PET-OMAD-S (machine-learned potential) gives HfO2 (Pca21) a unit cell volume of 131.1 Å³ and a number of formula units Z of 4.
DFT-r2SCAN gives the Li-Ag-Al compound LiAgAl6 (Fm-3m, #225) a unit cell volume (32 atoms) of 519.7 Å³ and a volume per atom of 16.24 Å³.
DFT-r2SCAN gives cesium samarium fluoride (Cs3SmF6) (C2/m, #12) a unit cell volume (Z = 2) of 491.2 Å³.
r2SCAN+rVV10 gives Rb2Si4O9 (P31m, #157) a unit cell volume (45 atoms) of 757.3 Å³.
rVV10 gives GeS2 (Ibam, #72) a unit cell volume (Z = 4) of 310.8 Å³.
r2SCAN+U predicts that copper nickel fluoride (Cu2NiF8) (P2_1/c, #14) has a unit cell volume (22 atoms) of 256.5 Å³ and a volume per atom of 11.66 Å³.
DFT-r2SCAN predicts that yttrium palladium phosphide (YPdP) (Pnma, #62) has a unit cell volume of 215.4 Å³ and a number of atoms in the cell of 12.
PET-MAD-S 1.6 (machine-learned potential) predicts that tantalum aluminum carbide (Ta2AlC) (R-3m, #166) has a unit cell volume (hexagonal axes, Z = 3) of 171.9 Å³.